Computed values

KCrS2 (space group P-3m1) was studied in mBEEF (remark: another spin order may be lower), where its total magnetic moment equals 3.00 μB/formula unit.
Ti2CH (space group R-3m, no. 166) was studied in r2SCAN, where its total magnetic moment equals 0.00 μB per formula unit.
Within r2SCAN, Pa2N3Te (space group P4/nmm) is found to have a net magnetic moment of 0.00 μB per formula unit.
CsScW2O8 (space group P-3m1) was studied in r2SCAN+rVV10, where its magnetic moment equals 0.00 μB/formula unit.
Within PBE, Y3ThN4 (space group R-3m) is found to have a net magnetic moment of 0.00 μB per formula unit.
La3Ag3Al2 (space group Pmm2) was studied in r2SCAN (remark: the magnetic order is undecided), where its net moment equals 0.29 μB/formula unit.
Mn4PdPt (space group Amm2, no. 38) was studied in r2SCAN (remark: doubtful: the run may have ended in a false, metastable or unconverged electronic or spin state; another spin order may be lower), where its M_tot per f.u. equals 14.77 Bohr magnetons.
Ti2TaVO8 (space group Imm2, no. 44) was studied in PBEsol (remark: another spin order may be lower), where its magnetic moment per formula unit equals 1.99 μB.
Co2AlNi (space group Pmmm, no. 47) was studied in LDA (remark: another spin order may be lower), where its total magnetic moment per formula unit equals 2.73 μB.
Within LAK, KCuVN2 (space group P-4m2, no. 115) (remark: another spin order may be lower) is found to have a magnetic moment of 1.0 μB/formula unit.
Within PBE, Co5Ag2Cu (space group P3m1) (remark: another spin order may be lower) is found to have a net magnetic moment of 8.02 μB per formula unit.
Within PBE, RhCo (space group R-3m, no. 166) (remark: another spin order may be lower) is found to have a net magnetic moment of 2.07 μB/formula unit.
KAg2VS4 (space group Ama2, no. 40) was studied in r2SCAN+rVV10, where its magnetic moment per formula unit equals 0.00 μB.
MnIr5 (space group Cmmm, no. 65) was studied in PBEsol, where its M_tot per f.u. equals 1.80 Bohr magnetons.
Rb2NaNpF6 (space group C2/m) was studied in r2SCAN+U, where its net moment per formula unit equals 4.0 μB.
Within r2SCAN, Zr3MnOs2 (space group P4/mmm, no. 123) (remark: the magnetic order is undecided) is found to have a magnetic moment per formula unit of 2.14 μB.
SrCaCo4Al4N8 (space group P1, no. 1) was studied in PBEsol (remark: another spin order may be lower), where its total spin moment equals 1.46 μB/formula unit.
BiCrF6 (space group R-3) was studied in r2SCAN, where its total spin moment per formula unit equals 3.00 μB.
Within r2SCAN, FrVTe2 (space group C2/c) is found to have a net moment of 2.0 μB/formula unit.
Within r2SCAN+SOC, AgMnF3 (space group Pm-3m, no. 221) (remark: other calculations of this phase find no net moment) is found to have a total spin moment of 4.90 μB per formula unit.
Within r2SCAN+rVV10, Cs36TlBr39 (space group Pmm2, no. 25) is found to have a total magnetic moment of 0.00 μB/formula unit.
Within r2SCAN+rVV10, ThPt3B2 (space group P6/mmm) is found to have a total spin moment per formula unit of 0.00 μB.
Within r2SCAN+rVV10, Sr2AuSb (space group Fm-3m, no. 225) is found to have a total magnetic moment of 0.00 μB/formula unit.
lithium indium selenide (LiInSe2) (space group R-3m, no. 166) was studied in r2SCAN, where its M_tot per f.u. equals 0.00 Bohr magnetons.
Within HISS, ZnReF6 (space group R-3, no. 148) (remark: other calculations of this phase find no net moment) is found to have a total magnetization of 3.00 μB per formula unit.
Ni3Cu4 (space group C2/m, no. 12) was studied in r2SCAN+rVV10 (remark: another spin order may be lower), where its net moment per formula unit equals 1.23 μB.
Mn5Al3 (space group Im-3m, no. 229) was studied in PBEsol (remark: another spin order may be lower), where its net moment per formula unit equals 7.61 μB.
molybdenum(VI) oxide (MoO3) (space group P212121, no. 19) was studied in r2SCAN+U, where its total magnetic moment equals 0.00 μB/formula unit.
guyanaite (HCrO2) (space group Pmn21, no. 31) was studied in r2SCAN+rVV10 (remark: not the ground state), where its total magnetic moment equals 3.0 μB/formula unit.
Sr2Si5N8 (space group Pmn21) was studied in r2SCAN, where its M_tot per f.u. equals 0.00 Bohr magnetons.
Tl2NiGeO4 (space group P-1, no. 2) was studied in r2SCAN+U, where its magnetic moment equals 0.00 μB/formula unit.
NaSnVO4 (space group Pmc21, no. 26) was studied in r2SCAN, where its total magnetic moment equals 0.00 μB per formula unit.